{"compound": "Tl2ZnNiF6", "space_group": "P4/mmm", "method": "r²SCAN+U", "Vzz(Ni) [×10²¹ V/m²]": 0.31, "η of the EFG at Ni": 0.00, "Ni quadrupolar coupling magnitude [MHz]": 1.23, "Ni NQR frequency ν_NQR (highest line) [MHz]": 0.616}
{"compound": "tetragonal Y2InSn", "space_group": "#123", "method": "r2SCAN", "Vzz(Y) [×10²¹ V/m²]": -1.02, "η of the EFG at Y": 0.54, "Vzz(In) [×10²¹ V/m²]": -18.5, "η of the EFG at In": 0.00, "In quadrupolar coupling magnitude [MHz]": 345, "In NQR frequency ν_NQR (highest line) [MHz]": 57.5}